crystal	space group	case	experimental value	method	remark	result
a-Ge$_{0.3333}$O$_{0.6667}$	-	Cu$_{Ge}$	-	hybrid DFT (HSE06)	this method failed its lab check; a learned potential made the glass	σ of ε(0/-1) − E$_{VBM}$ over sites 0.35 eV; σ of ε(-1/-2) − E$_{VBM}$ over sites 0.72 eV; σ of ε(0/-2) − E$_{VBM}$ over sites 0.29 eV
Cd$_4$HgS$_4$Te	Cm, monoclinic	-	-	DFT (PBEsol)	doubtful: the gap is so narrow that the bands may be crossed or inverted	theoretical bandgap 0.10 eV
Cmcm CaAg(001) on F$\bar{4}$3m AlP(110)	-	-	-	r²SCAN+rVV10	-	d$_{min}$ (film–substrate) 2.68 angstrom; interface dipole Δ -1.51 eV
Ti$_6$RhGa	Amm2, orthorhombic	-	-	DFT (r2SCAN)	-	magnetization M 0.00 Bohr magnetons per atom
AlN	Fm-3m	(100) surface	AlN (P63mc): surface ionisation energy 9.5 eV (air-exposed epitaxial film, unchanged after sputter and anneal, synchrotron ARUPS), surface electron affinity 1.9 eV	HSE06, as a correction to r²SCAN+rVV10	-	surface ionization potential from the HSE06 hybrid functional 5.21 eV; HSE06 electron affinity of the most stable surface -1.24 eV
Nb$_5$MnRu$_6$	Immm, orthorhombic	-	-	DFT (r2SCAN)	-	number of 4d electrons per niobium atom in filled states 4.0; barycentre of the filled part of the Nb 4d band referenced to the Fermi energy -3.41 eV; number of 3d electrons per manganese atom in filled states 5.5; barycentre of the filled part of the Mn 3d band referenced to the Fermi energy -3.15 eV; number of 4d electrons per ruthenium atom in filled states 7.3; barycentre of the filled part of the Ru 4d band referenced to the Fermi energy -3.31 eV
Co$_4$Ni$_5$	I4/mmm, tetragonal	-	-	DFT (r2SCAN)	-	K$_0$ 220 GPa
CaMgBiI	R$\bar{3}$m, rhombohedral	-	-	rVV10	-	second-order elastic constant C$_{13}$ 13.04 GPa; second-order elastic constant C$_{33}$ 31.01 GPa; second-order elastic constant C$_{44}$ 10.89 GPa; ν$_H$ 0.270
Ba$_3$LaNb$_3$O$_{12}$	R3m, rhombohedral	-	-	r²SCAN + spin-orbit coupling	-	spin splitting of the valence band 0.00 meV; conduction band spin-splitting energy 0.00 meV; coefficient α of the linear-in-k spin splitting in the conduction band 0.09 eV Å
Li$_2$CdGeSe$_2$Te$_2$	Fmm2, orthorhombic	biaxially strained by +2% in the (010) plane	-	DFT (PBEsol)	-	theoretical bandgap 0.48 eV
ReClF$_3$	P$\bar{1}$, triclinic	-	-	r²SCAN+rVV10	-	average partial charge on rhenium by Bader partitioning 2.13 e; average partial charge on chlorine by Bader partitioning -0.32 e; average partial charge on fluorine by Bader partitioning -0.61 e
Sr$_2$BiV$_3$O$_{11}$	P$\bar{1}$, triclinic	(10$\bar{1}$) surface plane, O-terminated, with O, O, SrO, SrVO, BiVO$_2$ and V beneath, from the bulk band edges	-	hybrid DFT (HSE06)	-	surface ionization potential (IP) 7.52 eV